At the EAM (force field) level, the Co-Al compound CoAl$_{3}$ (space group R$\bar{3}$m, #166) (remark: doubtful: it relaxed to a cell whose proportions differ from the given one's by over 8%) shows a cell volume (hexagonal axes) of 181.9 Å³ and a number of atoms in the cell of 12.

At the PBEsol level, Cd4Ga2O7 (space group P63/mmc) shows a unit cell volume (Z = 2) of 356.2 Å³ and a volume per atom of 13.70 Å³.

According to r2SCAN, the Sr-Mg-Ag-Ga compound SrMgAg$_{2}$Ga$_{2}$ (space group P$\bar{3}$m1, #164) has a volume of the unit cell of 131.5 Å³ and a number of formula units Z of 1.

At the r2SCAN+rVV10 level, Na3LiAgCl3Br2 (space group Imm2) shows a volume of the conventional unit cell (20 atoms) of 438.3 Å³.

According to HSEsol, CsKPdAs2 (space group Cmcm) has a volume of the unit cell (Z = 4) of 590.4 Å³.

According to LDA, TaNb (space group Fd-3m) has a unit-cell volume of 277.8 Å³ and a number of formula units Z of 8.

According to r2SCAN+U, BaBiCoO4 (space group P-1) has a conventional cell volume (14 atoms) of 257.9 Å³ and a volume per atom of 18.42 Å³.

At the r2SCAN+D4 level, NdAlGe (space group I41md) shows a unit-cell volume (12 atoms) of 264.6 Å³.

According to SevenNet-0 (machine-learned potential), Sn3Ge3Si2 (space group P3m1) has a unit-cell volume of 218.7 Å³ and a number of formula units Z of 1.

At the PET-OMat-S (machine-learned potential) level, B20 cobalt monogermanide (space group P2$_{1}$3, #198) shows a cell volume of 99.94 Å³ and a number of formula units Z of 4.

According to r2SCAN, α-sodium aluminate (space group R$\bar{3}$m, #166) has a unit-cell volume (hexagonal axes, Z = 3) of 112.6 Å³.

At the r2SCAN level, GdNiGeSi (space group Cmcm, #63) shows a conventional cell volume of 272.3 Å³, a number of formula units Z of 4 and a volume per atom of 17.02 Å³.

At the r2SCAN level, NaCuSc2Te4 (space group P4/mmm) shows a volume of the unit cell of 205.3 Å³ and a number of formula units Z of 1.

According to r2SCAN+rVV10, Os$_{2}$As$_{2}$TeSe (space group P2$_{1}$, #4) has a volume of the conventional unit cell of 227.6 Å³ and a number of formula units Z of 2.

At the r2SCAN+rVV10 level, TlInCdGeSe$_{4}$ (space group I222, #23) shows a conventional cell volume of 428.3 Å³ and a number of formula units Z of 2.

According to r2SCAN+rVV10, Ca$_{3}$GeSe$_{4}$ (space group P4/mmm, #123) has a unit-cell volume (Z = 1) of 199.6 Å³.

According to r2SCAN, the copper gallium sulfide CuGa$_{5}$S$_{8}$ (space group C2, #5) has a volume of the unit cell of 579.0 Å³, a number of formula units Z of 2 and a volume per atom of 20.68 Å³.

At the PBEsol level, R-phase bismuth ferrite (remark: not the ground state; doubtful) shows a unit cell volume (hexagonal axes, Z = 6) of 345.5 Å³.

At the r2SCAN level, the strontium molybdenum telluride Sr$_{3}$MoTe$_{5}$ (space group Pma2, #28) shows a conventional cell volume (36 atoms) of 1247 Å³.

According to PBE, the Nb-Cr compound NbCr (space group R$\bar{3}$m, #166) has a unit-cell volume (hexagonal axes) of 92.16 Å³ and a number of atoms in the cell of 6.

At the HSE06 level, InAs$_{2}$O$_{6}$ (space group P2$_{1}$/c, #14) shows a cell volume V of 1066 Å³ and a number of atoms in the cell of 72.

At the r2SCAN+U level, the yttrium copper oxide YCuO$_{3}$ (space group P6$_{3}$/mmc, #194) shows a unit cell volume (Z = 2) of 122.5 Å³.

At the HSEsol level, LaCd$_{12}$Zn$_{3}$NTe$_{15}$ (space group R3m, #160) shows a cell volume V (hexagonal axes, 96 atoms) of 3056 Å³.

According to PBEsol, BAlN$_{2}$ (space group R3m, #160) has a unit cell volume (hexagonal axes) of 195.8 Å³ and a number of formula units Z of 6.